Calculated properties

When ordered IrCl1.5Br1.5 (Pm) is calculated with PBE+D3(BJ), the unit cell volume is 421.7 Å³, the number of atoms in the cell is 16 and the volume per atom is 26.35 Å³.
We ran r2SCAN+D3(BJ) on diphosphorus triselenide (P2Se3) (P-3m1) and found that its volume of the unit cell (Z = 1) is 104.8 Å³.
We ran r2SCAN+D4 on LiSi2As3 (Cc) and found that its cell volume V (24 atoms) is 506.6 Å³ and its volume per atom is 21.11 Å³.
When YPtSi (I4_1md) is calculated with r²SCAN, the cell volume V (12 atoms) is 240.4 Å³.
When Ni2AlSi3 (C222_1) is calculated with r²SCAN, the volume of the conventional unit cell (24 atoms) is 310.1 Å³ and the volume per atom is 12.92 Å³.
When KAl2H7 (P-1) is calculated with r²SCAN, the volume of the unit cell (10 atoms) is 112.0 Å³.
When K2MnHf3S8 (R3m) is calculated with r2SCAN+rVV10, the unit cell volume (hexagonal axes) is 1101 Å³ and the number of formula units Z is 3.
When RuAl2 (I4/mmm) is calculated with GGA-PBE, the cell volume V is 84.03 Å³ and the number of formula units Z is 2.
When WRu3 (Pmmm) is calculated with GGA-PBEsol, the unit cell volume is 55.82 Å³ and the number of formula units Z is 1.
When ordered GaSe0.75S0.25 (Cm) is calculated with rev-vdW-DF2, the cell volume V (16 atoms) is 385.7 Å³.
We ran MACE-MPA-0+D3(BJ) (machine-learned potential) on SrCaSb (I4/mmm) and found that its unit-cell volume (12 atoms) is 398.6 Å³ and its volume per atom is 33.22 Å³.
We ran GGA-PBE on SnSi2 (P-3m1) and found that its volume of the conventional unit cell is 151.4 Å³ and its number of formula units Z is 2.